Calculated properties

Q: What does SOGGA give for AgAu3Hg4SeS3 in P1 (remark: doubtful: it includes the strain energy of another functional's geometry)?
A: The enthalpy of formation is 0.0 eV/atom.

Q: What does Meep, on r²SCAN with the gap of HSE06 give for the calcium bismuth oxide CaBi2O4 in C2/c?
A: The polarization extinction ratio (PER) of the wire grid at 193 nm is 43.0 dB and the 193 nm transmittance as a wire-grid polarizer is 28 %.

Task: estimate the r²SCAN + SOC result for the Co-Ni compound Co2Ni in I4_1/amd.
Answer: net spin magnetization 1.60 T

Q: What does r²SCAN+rVV10 give for the cesium titanium sulfide CsTiS2 in Ama2?
A: The net spin moment is 0.0 μB/atom.

Q: What does HSE06 give for Sr3Mn2RuO9 in P-3m1?
A: The maximum absolute local magnetic moment on Mn (atomic-sphere integration) is 3.06 μ_B, the maximum absolute local magnetic moment on Ru (atomic-sphere integration) is 1.50 μ_B and the maximum absolute local magnetic moment on O (atomic-sphere integration) is 0.13 μ_B.

Q: What does optB88-vdW give for lithium hafnium chloride in R-3?
A: The enthalpy of formation is -2.2 eV/atom.

Task: estimate the r²SCAN shifted to the HSE06 gap result for the lithium barium plutonium oxide LiBa2PuO6 in Fm-3m.
Answer: direct absorption onset at α = 10 μm⁻¹ 3.46 eV, coefficient of direct absorption for 589 nm light 0.00 per μm and ideal solar cell efficiency for a 0.5 μm thick absorber with direct absorption only 2.0 %

Q: What does r²SCAN with HSE06 band edges give for N_Al in 4H-aluminum nitride (2a (0, 0, 0), allowed μi giving the lowest defect ΔHf) (remark: further charges may be stable)?
A: The E_form at the VBM (q = +2) is 5.51 eV, the E_form at the VBM (q = +1) is 6.88 eV, the E_form at the VBM (q = 0) is 9.23 eV, the E_form at the VBM (q = -1) is 12.07 eV and the E_form at the VBM (q = -2) is 15.95 eV.

Task: estimate the r²SCAN+U result for the silver chromium fluoride Ag3CrF7 in Cmmm.
Answer: NN Cr–F separation 1.90 Å and NN Ag–F separation 2.18 Å

Task: estimate the r²SCAN+U result for SrCo3(CO3)4 in R3.
Answer: 15 component of the elastic stiffness tensor in Voigt notation 0.4 GPa

Task: estimate the r²SCAN result for Li3GeF7 in Cm.
Answer: mh* along [101] 29 m0

Q: What does r²SCAN give for ZnAl2SiO6 in C2/c (temp. 300 K)?
A: The phonon frequency at which cumulative κ_lat reaches 50% of the total is 65 cm⁻¹ and the phonon frequency at which cumulative κ_lat reaches 90% of the total is 297 cm⁻¹.

Task: estimate the r²SCAN+U result for Cu2FeAsO6 in P1 (temp. 300 K).
Answer: median heat-carrier MFP 29 nm, median group velocity vg of the heat carriers 3.4 km s⁻¹ and τ_median of heat-conducting phonons 6.9 ps

Task: estimate the r²SCAN with HSE06 band edges result for GaAs(001) contacted by TaNi2 (remark: this method failed its lab check).
Answer: electron Schottky barrier 0.74 eV and hole Schottky barrier 0.49 eV

Task: estimate the r²SCAN with HSE06 band edges result for La_Sr in strontium aluminum niobium oxide Sr4AlNbO8 in P2_1/c (4e site at (0.21, 0.22, 0.55), most favorable growth conditions for the defect) (remark: further charges may be stable).
Answer: E_form at the VBM (q = +1) -3.77 eV

Task: estimate the r²SCAN with HSE06 band edges result for V_K in K4B10O15(OH)4 in C2/c (8f site, fractional coordinates 0.22, 0.39, 0.35) (remark: further charges may be stable).
Answer: spectral width of the emission at T = 300 K (e⁻ capture, initial q = 0) 1.29 eV

Q: What does r²SCAN give for the Sr-Rh-Ir-Ga compound Sr2RhIrGa4 in Amm2?
A: The 11 component of the elastic stiffness tensor in Voigt notation is 103 GPa, the 12 component of the elastic stiffness tensor in Voigt notation is 78.8 GPa, the 13 component of the elastic stiffness tensor in Voigt notation is 33.9 GPa, the 22 component of the elastic stiffness tensor in Voigt notation is 137 GPa, the 23 component of the elastic stiffness tensor in Voigt notation is 27.6 GPa and the 33 component of the elastic stiffness tensor in Voigt notation is 84.8 GPa.

Task: estimate the r²SCAN+U+rVV10 result for the cesium cobalt scandium chloride CsCoScCl6 in C2.
Answer: NN Co–Cl separation 2.45 Å, NN Sc–Cl separation 2.49 Å and NN Cs–Cl separation 3.42 Å

Q: What does r²SCAN+rVV10 shifted to the HSE06 gap give for Ba2GeTe2S2 in P2_1/m?
A: The calculated optical absorption onset relative to Eg is 0.71 eV, the direct absorption onset at α = 10 μm⁻¹ is 2.68 eV, the coefficient of direct absorption for 589 nm light is 0.35 per μm and the ideal solar cell efficiency for a 0.5 μm thick absorber with direct absorption only is 13.7 %.

Task: estimate the r²SCAN+rVV10 result for C11H10ClCuN3O2 in P-1.
Answer: enthalpy of formation -0.2 eV/atom

Q: What does TM give for the Ru-Pt-Ni-Al compound Ru2PtNiAl4 in P4mm?
A: The cell volume per atom is 13 Å³ per atom.

Task: estimate the HSE06 result for the Al_Sc-V_Sc complex in C-type scandium oxide (remark: the host may rearrange around Al_Sc–v_Sc(+2); the host may rearrange around v_Sc(+2); a lower state of v_Sc(+2) may be missing).
Answer: binding energy (Fermi level at the host's own trapped hole's level, positive = bound) 0.31 eV

Q: What does r²SCAN+rVV10 shifted to the HSE06 gap give for the cesium zinc gold sulfide CsZnAuS2 in Cmme?
A: The long-wavelength limit of the optical refractive index n∞ is 2.31, the electronic contribution to the dielectric constant is 5.32, the real refractive index (589 nm) is 2.45, the optical anisotropy Δn in the long-wavelength limit is 0.204, the birefringence at 589 nm is 0.330 and the direct absorption onset at α = 1 μm⁻¹ is 2.80 eV.

Q: What does r²SCAN give for the Y-Pd-Zn compound Y2PdZn3 in Pmm2?
A: The optical absorption per unit volume of a small spherical particle in water between 400 and 700 nm is 35 μm²/μm³ and the optical absorption per unit volume of a small spherical particle in water between 700 and 1350 nm is 4.1 μm²/μm³.